Computed values

We ran DFT (PBEsol) on Ta5W3 in P4/mmm and found that its unit cell volume is 134.6 Å³ and its number of atoms in the cell is 8.

When InNaO2 in R-3m is calculated with SevenNet-0 (machine-learned potential), the unit cell volume (hexagonal axes, Z = 3) is 188.3 Å³.

We ran DFT (r2SCAN) on Ti5C3Se2 in R-3m and found that its unit cell volume (hexagonal axes, 30 atoms) is 381.9 Å³.

We ran DFT (r2SCAN) on GaKS2 in I4/mcm and found that its unit cell volume (16 atoms) is 371.8 Å³.

We ran DFT (r2SCAN) on LuPrO3 perovskite and found that its unit cell volume (Z = 4) is 289.8 Å³.

When AlCoSi in P21/m is calculated with mBEEF, the unit cell volume (6 atoms) is 78.69 Å³.

We ran SevenNet-0 (machine-learned potential) on Al6P5As in P-4m2 and found that its unit cell volume is 254.6 Å³, its number of atoms in the cell is 12 and its volume per atom is 21.22 Å³.

We ran DFT (r2SCAN) on HoIrGe2 in Immm and found that its unit cell volume (32 atoms) is 598.7 Å³.

We ran r2SCAN+rVV10 on InAgTeSe in I212121 and found that its unit cell volume (Z = 4) is 486.6 Å³.

When SnTaZrS6 in Cm is calculated with optPBE-vdW, the unit cell volume (18 atoms) is 415.2 Å³.

We ran r2SCAN+rVV10 on HoLiF4 in P2/m and found that its unit cell volume (6 atoms) is 70.14 Å³ and its volume per atom is 11.69 Å³.

We ran MACE-MPA-0 (machine-learned potential) on MoVN2 in P-3m1 and found that its unit cell volume is 38.10 Å³ and its number of formula units Z is 1.

We ran r2SCAN+U on TlNiPO4 in Pna21 and found that its unit cell volume (28 atoms) is 406.8 Å³.

When Cd2Fr2BrCl5 in Amm2 is calculated with r2SCAN+rVV10, the unit cell volume (20 atoms) is 617.5 Å³.

We ran MACE-MPA-0 (machine-learned potential) on Cu7InO4 in C2/m and found that its unit cell volume is 346.6 Å³ and its number of formula units Z is 2.

We ran DFT (PBEsol) on Zn3IrTi4 in P4/mmm and found that its unit cell volume is 118.6 Å³ and its number of formula units Z is 1.